{"formula": "monoclinic Y4AuTe2S", "sg": "P2/m", "xc": "r2SCAN+rVV10", "shear modulus [GPa]": 35.6, "elastic modulus [GPa]": 91.3, "Poisson's ratio σ": 0.28, "crystal density [g/cm3]": 6.62, "B [GPa]": 70.5, "universal elastic anisotropy (A_U)": 1.4}
{"formula": "triclinic NiCrO3", "sg": "P-1", "xc": "r2SCAN+U", "shear modulus [GPa]": 99.6, "elastic modulus [GPa]": 257, "Poisson's ratio σ": 0.29, "crystal density [g/cm3]": 5.50, "B [GPa]": 202, "universal elastic anisotropy (A_U)": 0.08}
{"formula": "monoclinic ordered Ge0.5Si0.5", "sg": "C2/m", "xc": "r²SCAN", "shear modulus [GPa]": 55.5, "elastic modulus [GPa]": 135, "Poisson's ratio σ": 0.22, "crystal density [g/cm3]": 3.82, "B [GPa]": 79.9, "universal elastic anisotropy (A_U)": 0.19}
{"formula": "monoclinic silver zinc phosphate", "sg": "P21/c", "xc": "r²SCAN", "shear modulus [GPa]": 17.6, "elastic modulus [GPa]": 48.7, "Poisson's ratio σ": 0.38, "crystal density [g/cm3]": 4.53, "B [GPa]": 67.5, "universal elastic anisotropy (A_U)": 0.52}
{"formula": "UO2F2", "sg": "R-3m", "lab value": "density = 6.37 g/cm³ (computed from X-ray data)", "xc": "r2SCAN+rVV10", "shear modulus [GPa]": 25.8, "elastic modulus [GPa]": 64.6, "Poisson's ratio σ": 0.25, "crystal density [g/cm3]": 6.67, "B [GPa]": 17.0, "universal elastic anisotropy (A_U)": 7.0}
{"formula": "tetragonal W4Cr5", "sg": "I4/mmm", "xc": "r²SCAN", "shear modulus [GPa]": 130, "elastic modulus [GPa]": 318}
{"formula": "tetragonal ScCo2B2C", "sg": "I4/mmm", "xc": "r²SCAN", "shear modulus [GPa]": 95.5, "elastic modulus [GPa]": 249, "Poisson's ratio σ": 0.30, "crystal density [g/cm3]": 5.46, "B [GPa]": 211, "universal elastic anisotropy (A_U)": 0.66}
{"formula": "rhombohedral Ba3Rh2RuO9", "sg": "R3m", "xc": "r²SCAN", "shear modulus [GPa]": 46.1, "elastic modulus [GPa]": 121, "Poisson's ratio σ": 0.31, "crystal density [g/cm3]": 6.90, "B [GPa]": 109, "universal elastic anisotropy (A_U)": 0.58}
{"formula": "monoclinic strontium orthogermanate", "sg": "P21/c", "xc": "r²SCAN", "shear modulus [GPa]": 43.2, "elastic modulus [GPa]": 111, "Poisson's ratio σ": 0.29, "crystal density [g/cm3]": 4.96, "B [GPa]": 87.4, "universal elastic anisotropy (A_U)": 0.34}
{"formula": "AgVP2S6", "sg": "P1", "xc": "r2SCAN+rVV10", "shear modulus [GPa]": 19, "elastic modulus [GPa]": 48}
{"formula": "trigonal HfNbSnC", "sg": "P-3m1", "xc": "r²SCAN", "shear modulus [GPa]": 95.5, "elastic modulus [GPa]": 239, "Poisson's ratio σ": 0.25, "crystal density [g/cm3]": 10.1, "B [GPa]": 159, "universal elastic anisotropy (A_U)": 0.09}
{"formula": "rocksalt europium(II) selenide", "lab value": "density = 6.44 g/cm³ (rock salt), bulk modulus = 52 GPa (298 K)", "xc": "r2SCAN+rVV10", "shear modulus [GPa]": 35.6, "elastic modulus [GPa]": 86.2, "Poisson's ratio σ": 0.21, "crystal density [g/cm3]": 6.83, "B [GPa]": 49.5, "universal elastic anisotropy (A_U)": 1.1}
{"formula": "ThTiO4", "sg": "I41/amd", "xc": "r²SCAN", "shear modulus [GPa]": 52, "elastic modulus [GPa]": 140}
{"formula": "orthorhombic Ni2IrZn", "sg": "Pmm2", "xc": "r²SCAN", "shear modulus [GPa]": 80.0, "elastic modulus [GPa]": 215, "Poisson's ratio σ": 0.34, "crystal density [g/cm3]": 12.9, "B [GPa]": 230}
{"formula": "tetragonal CoPd2", "sg": "I4/mmm", "xc": "r²SCAN", "shear modulus [GPa]": 70.4, "elastic modulus [GPa]": 186, "Poisson's ratio σ": 0.32, "crystal density [g/cm3]": 10.9, "B [GPa]": 177, "universal elastic anisotropy (A_U)": 1.1}
{"formula": "trigonal Mg2Al2Po5", "sg": "P-3m1", "xc": "r2SCAN+rVV10", "shear modulus [GPa]": 15.1, "elastic modulus [GPa]": 38.7, "Poisson's ratio σ": 0.28, "crystal density [g/cm3]": 6.49, "B [GPa]": 29.2, "universal elastic anisotropy (A_U)": 0.52}